{"compound": "cubic Ni1 P1 Zn1", "space_group": "F-43m", "method": "DFT-r2SCAN", "unit cell volume [Å³]": 161.2, "number of formula units Z": 4}